First-principles data

When Al2 Hf1 Pt4 Sc1 (P-6m2) is calculated with r2SCAN meta-GGA, the absorption of a small sphere in water (400 to 700 nm) is 14 μm²/μm³ and the absorption of a small sphere in water (700 to 1350 nm) is 7.2 μm²/μm³.
We ran r²SCAN with spin–orbit coupling on Nb1 O5 Rb1 Sr2 (Immm) and found that its valence spin splitting is 0.00 meV, its valence spin splitting coefficient α is 0.00 eV Å, its conduction spin splitting is 0.00 meV and its conduction spin splitting coefficient α is 0.00 eV Å.
When interstitial H in skutterudite IrP3 (Im-3) (in the growth that favours it most) is calculated with r²SCAN with HSE06 band edges, the formation energy with Fermi level at valence band top (charge +1) is 2.29 eV, the formation energy with Fermi level at valence band top (charge 0) is 1.55 eV and the formation energy with Fermi level at valence band top (charge -1) is 1.56 eV.
When N2 S1 Y3 (P-3m1) is calculated with r2SCAN meta-GGA, the unscreened plasma energy of free electrons is 3.91 eV, the least unscreened plasma energy over polarisations is 2.06 eV, the lowest plasmon is 1.91 eV, the interband onset is 0.70 eV, the width of clear window above plasmon is 1.16 eV and the plasmonic quality −ε1/ε2 at 633 nm is 0.18.
When Cs1 Gd1 O2 (P63/mmc) (+3% (0001) biaxial strain) is calculated with HSE06 hybrid DFT, the net moment is 1.75 μB per atom.
When SrHgO2 (R-3m) is calculated with r2SCAN meta-GGA, the gap slope with pressure is 32.6 meV/GPa, the theoretical gap slope with log volume is -1.84 eV, the theoretical least direct gap slope with log volume is 1.48 eV and the hydrostatic bulk modulus is 56.6 GPa.
We ran HSE06 hybrid DFT on S on Zn's site in Zn3SeS2 (Cc) (site 4a at 0.02 0.41 0.01) and found that its transition level above valence band (+2/+1) is 0.05 eV, its transition level below conduction band (+2/+1) is 2.93 eV, its transition level above valence band (+1/0) is 0.60 eV, its transition level below conduction band (+1/0) is 2.39 eV, its transition level above valence band (0/-1) is 1.82 eV and its transition level below conduction band (0/-1) is 1.16 eV.
We ran r²SCAN with HSE06 band edges on a Ba monovacancy (V_Ba) in Ba1 O4 Sr3 (Cmmm) (under the most favorable growth conditions for the defect) (remark: further charges may be stable) and found that its formation energy with Fermi level in mid gap is 0.39 eV.
We ran HSE06+D3(BJ) on ZrTe2 (R-3m) and found that its volume is 28.3 Å³ per atom.
We ran DFT (PBEsol) on Ba5Au2O8 (I4/mmm) and found that its lowest optical phonon at the zone centre (negative if imaginary) is 60.12 cm⁻¹.
We ran r²SCAN+U on Nb1 O5 Ti2 (C2) and found that its density is 5.11 g/cm³ and its energy above competing phases is 35 meV/atom.
We ran HSE06 with spin–orbit coupling on electrons in Y3GaC (Pm-3m) and found that its highest power factor over relaxation time (300 K) is 4.0 ×10¹⁰ W/(m K² s), its highest power factor over relaxation time (600 K) is 14 ×10¹⁰ W/(m K² s) and its highest power factor over relaxation time (900 K) is 26 ×10¹⁰ W/(m K² s).